Simulation summary

Y2RuIr3Si4 (space group P-4m2, no. 115), Ru-99 Moessbauer spectrometry | DFT (r2SCAN) | Ru isomer shift relative to Ru metal -0.31 mm/s | eQV_zz(Ru) 0.61 mm/s | V_zz at the Ru nucleus 7.86 ×10²¹ V/m² | electric field gradient asymmetry η at the ruthenium nucleus 0.00
tribarium silicate (Ba3SiO5) (space group I4/mcm, no. 140) | r2SCAN+D3(BJ) | ΔE_f -3.22 eV/atom
Li3PdF6 (space group R-3, no. 148) | DFT (r2SCAN) | splitting between the top valence band and the next same-spin band 0.00 eV | energy separation between the spin-up and spin-down valence-band maxima 0.55 eV
ordered MgSe0.5S0.5 (space group Pna21, no. 33) | DFT (r2SCAN) | ρ 2.71 g/cc | decomposition energy ΔE_d (compound minus competing phases) 14 meV per atom | cohesive energy 3.79 eV/atom